{"formula": "CuAgCdGeS2Te2", "sg": "P1", "xc": "hybrid DFT (HSE06)", "unit cell volume (8 atoms) [Å³]": 205.5}
{"formula": "tetragonal Pt2AuCu3", "sg": "P4/mmm", "xc": "optPBE-vdW", "unit cell volume [Å³]": 86.33, "number of atoms in the cell": 6}
{"formula": "rhombohedral Sn3TeSe5", "sg": "R3", "xc": "r2SCAN+rVV10", "unit cell volume (hexagonal axes, 27 atoms) [Å³]": 741.5}
{"formula": "tetragonal ordered ZnS0.5Se0.5", "sg": "P-4m2", "xc": "DFT (PBEsol)", "unit cell volume [Å³]": 83.14, "number of atoms in the cell": 4}
{"formula": "SrMgSeTe", "sg": "R3m", "xc": "PET-OMat-S (machine-learned potential)", "unit cell volume (hexagonal axes, 12 atoms) [Å³]": 346.5}
{"formula": "GdPd2P2", "sg": "I4/mmm", "xc": "DFT (PBE)", "unit cell volume [Å³]": 168.9, "number of formula units Z": 2}
{"formula": "tetragonal Ba2InO3Cl", "sg": "P4/nmm", "xc": "DFT (r2SCAN)", "unit cell volume [Å³]": 270.6, "number of formula units Z": 2}
{"formula": "Ca4SeTe3", "sg": "Cmmm", "xc": "SevenNet-l3i5 (machine-learned potential)", "unit cell volume [Å³]": 498.1, "number of formula units Z": 2}
{"formula": "monoclinic Pt2Ni2GeSi3", "sg": "Pm", "xc": "PET-OMat-S (machine-learned potential)", "unit cell volume [Å³]": 113.7, "number of formula units Z": 1}
{"formula": "tetragonal MgCuAgI4", "sg": "I-4", "xc": "hybrid DFT (HSE06)", "unit cell volume [Å³]": 508.5, "number of atoms in the cell": 14}
{"formula": "tetragonal KNaZnTe2", "sg": "I-4m2", "xc": "PET-OMat-S (machine-learned potential)", "unit cell volume (Z = 2) [Å³]": 325.7}
{"formula": "NaCl-type molybdenum mononitride", "xc": "SevenNet-0 (machine-learned potential)", "unit cell volume [Å³]": 82.62, "number of formula units Z": 4}
{"formula": "AgTl3P2Se2", "sg": "P-4m2", "xc": "DFT (PBEsol)", "unit cell volume (Z = 1) [Å³]": 222.5, "volume per atom [Å³]": 27.81}
{"formula": "trigonal SnAsBr", "sg": "P3m1", "xc": "r2SCAN+rVV10", "unit cell volume [Å³]": 95.25, "number of atoms in the cell": 3, "volume per atom [Å³]": 31.75}
{"formula": "trigonal HgZnSe2", "sg": "P3m1", "xc": "SevenNet-0 (machine-learned potential)", "unit cell volume [Å³]": 108.7, "number of formula units Z": 1}
{"formula": "tetragonal CaZr2Pd2", "sg": "I4/mmm", "xc": "rev-vdW-DF2", "unit cell volume (10 atoms) [Å³]": 230.0}